First-principles data

formula & space group & functional & RI at 589 nm (20° from the c axis) & refractive index for 589 nm light polarised parallel to the b-axis & n (λ = 589 nm, E at 39° to a) \\
\hline
TlCeAlS4 & P21/m & r2SCAN+rVV10 shifted to the HSE06 gap & 3.22 & 3.59 & 3.42 \\